Calculated properties

Compound, Space group, Theory, Result
ScRhIrSi₂, P4/nmm, GGA-PBEsol, calculated density 8.59 g/cc; DOS(EF) 0.39 per eV per atom
InGaAsP₃, P3m1, GFN1-xTB (tight binding), lowest optical phonon frequency at Γ (imaginary shown as negative) 54.12 1/cm
AlVO₂F₄, Pc, r2SCAN+rVV10, min. optical phonon freq. 104 1/cm; highest phonon frequency at Γ with the non-analytical term correction 1046 1/cm
Tl₃ReO₅, I4mm, r²SCAN, formation energy from the elements -1.34 eV per atom